Q: What does r²SCAN+rVV10 shifted to the HSE06 gap give for POF3 (P-3m1)?
A: The refractive index at long wavelengths is 1.40, the electronic permittivity is 1.96, the refractive index at 589 nm is 1.41, the birefringence at long wavelengths is 0.052, the birefringence at 589 nm is 0.053 and the Abbe number is 100.

Q: What does DFT (PBEsol) give for AlB<sub>2</sub>P<sub>3</sub> (P3m1)?
A: The lowest optical phonon at the zone centre (negative if imaginary) is 107.6 cm⁻¹.